Task: estimate the r²SCAN result for PuRbCsO$_{3}$ [C2/c].
Answer: magnetic moment per atom 0.67 μB per atom

Task: estimate the r²SCAN result for Mn$_{7}$Hf$_{4}$Ge$_{6}$ [Im$\bar{3}$m].
Answer: magnetic moment per atom 0.77 μB per atom

Task: estimate the r²SCAN result for RhCoSrAs$_{2}$ [I$\bar{4}$m2].
Answer: magnetic moment per atom 0.00 μB per atom

Task: estimate the r2SCAN+rVV10 result for Ta$_{3}$C$_{2}$O$_{2}$ [R$\bar{3}$m].
Answer: magnetic moment per atom 0.00 μB per atom